Compound  Symmetry  Case  Method  Remark  Result
CuAu(101)/rock salt-structured ScN(001)  -  -  r2SCAN+rVV10  -  separation between the metal and substrate slabs 2.43 Å
triclinic TaTeO$_5$  #1  -  DFT-r2SCAN  -  E above hull 64 meV atom⁻¹; E$_{coh}$ 5.47 eV per atom; ρ 7.43 g/cm³; heat of formation with spin-orbit effects included -1.972 eV per atom
trigonal barium hafnium titanium oxide Ba$_3$Hf$_2$TiO$_9$  #164  -  DFT-r2SCAN  -  mean atomic volume 14 A^3/atom
rock-salt BaSe  Fm-3m  (110) surface, ending in half a plane of BaSe over BaSe  r2SCAN+rVV10  -  displacement of surface barium atoms away from the middle of the slab -0.20 Å; displacement of surface selenium atoms away from the middle of the slab -0.13 Å
CsAgGeF6  P312  -  DFT-r2SCAN  -  E$_f$ -2.5 eV per atom
AlInAs$_2$(112) [zincblende (110)]/ZnSnAs$_2$(110) interface, fit 2  -  -  r2SCAN+rVV10  -  work of separation 1.60 J/m2; closest atomic contact across the interface 2.44 Å; interface dipole barrier -0.06 eV
rhombohedral potassium cerium dysprosium sulfide K$_3$CeDy$_3$S$_8$  #166  -  r2SCAN+rVV10  4f levels left out  E above hull 31 meV atom⁻¹; ρ 4.07 g/cm³
trigonal intermetallic Mg$_3$Co$_2$Ru  #164  double counting: fixed, bands: r2scan, kelvin: 600  r2SCAN+DMFT at 600 K with a fixed double counting, paramagnetic  -  paramagnetic DMFT band gap 0.0 eV; largest long-time local moment (z component, paramagnetic DMFT) 0.84 Bohr magnetons; maximum root-mean-square z component of the instantaneous local moment in DMFT 1.51 Bohr magnetons
orthorhombic intermetallic Y$_4$Co$_3$Cu  #25  -  DFT-r2SCAN  -  E$_f$ -0.1 eV per atom
tetragonal lanthanum nickel platinum arsenide La$_2$NiPt$_3$As$_4$  #115  -  DFT-r2SCAN  -  450 nm reflectance 45 %; 550 nm reflectance 46 %; 633 nm reflectance 46 %; 650 nm reflectance 46 %
tetragonal intermetallic Ta$_2$Tl  #139  -  DFT (LDA)  -  electronic DOS in a window of about ±0.2 eV centered on the Fermi energy 0.713 states/eV per atom; mean Fermi velocity ⟨v$_F$⟩ 3.930 10⁵ m/s
Y7AsS5  Cmcm  -  DFT-r2SCAN  -  μ_0M_s 0.026 T; Fermi-level spin polarization 3 %
monoclinic PtTeIBr  #11  -  r2SCAN+rVV10  -  E above hull 3 meV atom⁻¹; E$_{coh}$ 3.24 eV per atom; ρ 7.90 g/cm³; heat of formation with spin-orbit effects included -0.319 eV per atom
monoclinic C$_2$H$_3$KS$_3$  #14  (001) surface, S-terminated, with H beneath, from the bulk band edges  DFT-HSE06  -  surface electron affinity 2.7 eV
rhombohedral yttrium tribromide  #148  2D form, 3 layers  HISS  -  surface electron affinity 3.0 eV
NiCuAu  Cmcm  -  DFT-r2SCAN  -  Ni magnetic moment 0.31 Bohr magnetons
triclinic VSbO$_2$F$_6$  #2  holes in the valence band  HSE06 + spin-orbit coupling  The holes are so heavy that they may hop rather than move in bands, which the calculation assumes  thermoelectric power (TEP) at 300 K with doping of 1e+18 per cubic centimetre 771 μV/K; thermoelectric power (TEP) at 300 K with doping of 1e+19 per cubic centimetre 573 μV/K; thermoelectric power (TEP) at 300 K with doping of 1e+20 per cubic centimetre 374 μV/K; thermoelectric power (TEP) at 300 K with doping of 1e+21 per cubic centimetre 166 μV/K
orthorhombic intermetallic Ni$_6$Cu$_5$Al  #71  +1% uniaxial strain along [010]  PET-OMat-S (machine-learned potential)  -  strain energy per atom 0.219 meV atom⁻¹; applied uniaxial stress (σ > 0 for tension) 0.658 GPa
tetragonal Cs$_3$Pa$_2$Se$_5$F$_2$  #139  -  r2SCAN+rVV10  -  EFG tensor eigenvalue V$_{zz}$ for F 1.83 ×10²¹ V/m²; asymmetry parameter of the electric field gradient at F 0.00
La4BiAs3  Pmmm  -  r2SCAN+rVV10  -  density of states at the Fermi energy including spin-orbit interaction 0.07 per eV per atom
cubic intermetallic TiPtAuZn  #216  -  DFT-r2SCAN  -  number of 3d electrons per titanium atom in filled states 2.9; occupied Ti 3d band centre relative to E$_F$ -2.50 eV; number of 5d electrons per platinum atom in filled states 9.1; occupied Pt 5d band centre relative to E$_F$ -3.68 eV; number of 5d electrons per gold atom in filled states 9.6; occupied Au 5d band centre relative to E$_F$ -5.42 eV
triclinic C$_{20}$H$_{12}$Cl$_4$N$_2$O$_2$  #2  -  r2SCAN+rVV10  -  E above hull 329 meV atom⁻¹; E$_{coh}$ 5.16 eV per atom; ρ 1.66 g/cm³
monoclinic intermetallic La$_8$IrZn$_2$  #12  -  DFT-r2SCAN  -  ε″ (interband, 0.5 eV) 75; ε″ (interband, 0.75 eV) 64; ε″ (interband, 1 eV) 51; ε″ (interband, 1.25 eV) 42; ε″ (interband, 1.5 eV) 36; ε″ (interband, 2 eV) 23
Sc2CoAu  P4/mmm  -  DFT-r2SCAN  -  modulus of the cobalt nuclear quadrupole coupling e²Qq/h 14.6 MHz; Co NQR frequency ν$_{NQR}$ (highest line) 3.14 MHz
C4H32N2O20P4Zn  P-1  -  r2SCAN+rVV10  -  electron effective mass for density of states calculations 0.74 m_e; effective density of states in the conduction band at 300 K 1.6e+19 cm^-3; energy offset of the second conduction band from the first 0.92 eV; effective mass of holes 22 m_e; density-of-states mass m$_d$* for holes 11 m_e; 300 K effective density of valence-band states N$_V$ 9.1e+20 cm^-3
tetragonal magnesium nickel oxide MgNiO$_2$  #141  at 600 K  r2SCAN+U  -  lattice thermal conductivity κ$_L$ of an individual 100 nm crystallite along the a axis 7.8 W/mK; lattice contribution to the thermal conductivity along b within one grain of size 100 nm 7.8 W/mK; lattice contribution to the thermal conductivity along c within one grain of size 100 nm 7.4 W/mK
tetragonal intermetallic Mn$_2$IrPd$_5$  #123  double counting: fixed, bands: r2scan, kelvin: 600  r2SCAN+DMFT at 600 K with a fixed double counting  -  magnetic-ion contribution to the states at the poorer edge of the DMFT gap (0 if there is no gap or a wide band sets it) 0.00 %; DMFT average long-lived local moment per Mn atom 3.92 Bohr magnetons
Mg12IrIn6  R-3  -  DFT-r2SCAN  -  PDOS(E$_F$) of iridium 5d orbitals per eV per atom of Ir 0.44; PDOS(E$_F$) of indium 5s orbitals per eV per atom of In 0.087; PDOS(E$_F$) of indium 5p orbitals per eV per atom of In 0.35
orthorhombic intermetallic CoIr$_3$  #65  -  DFT-r2SCAN  -  net magnetic moment μ 0.0 μB per atom
amorphous Hf74La17Si9 oxynitride with 30% N  -  -  r2SCAN+rVV10  a learned potential made the glass  average BEC of Hf 4.74 e; average BEC of La 4.32 e; average BEC of N -3.10 e; average BEC of O -2.57 e; average BEC of Si 3.38 e
monoclinic barium mercury fluoride Ba$_2$HgF$_6$  #14  -  DFT-r2SCAN  -  ρ 5.77 g/cm³; energy relative to competing phases 23 meV atom⁻¹; E$_{coh}$ 4.39 eV per atom
a-GaO$_{1.29}$N$_{0.14}$ on top of 4H-SiC  -  -  r2SCAN with hybrid band edges  a learned potential made the glass  barrier height for holes going from 4H-SiC to GaO1.29N0.14 2.182 eV